Simulation summary

- Hf4Si3Ge [Pmm2, orthorhombic]: DFT-HSE06 unit cell volume 161.9 Å³, number of formula units Z 1, volume per atom 20.24 Å³
- Mg6ZnHgSe6Te2 [Cm]: PET-OMAD-S (machine-learned potential) unit cell volume 880.7 Å³, number of formula units Z 2
- Zr2Al [I4/mmm, tetragonal]: DFT-r2SCAN unit-cell volume (6 atoms) 126.3 Å³
- MgSc2Hf2TiN6 [C2/m, monoclinic]: DFT-r2SCAN unit cell volume (Z = 2) 263.5 Å³
- La9Ga4 [I4/m]: SevenNet-l3i5 (machine-learned potential) conventional cell volume (Z = 2) 809.7 Å³, volume per atom 31.14 Å³
- Rh5Mn [P-3m1, trigonal]: DFT-HSE06 (remark: doubtful) unit cell volume (Z = 1) 82.75 Å³
- Cu2ZnHfS4 [Pmn21, orthorhombic]: DFT-PBEsol volume of the conventional unit cell 308.5 Å³, number of formula units Z 2
- Sc3ZrO6 [P21/m]: DFT-r2SCAN volume of the unit cell 221.4 Å³, number of formula units Z 2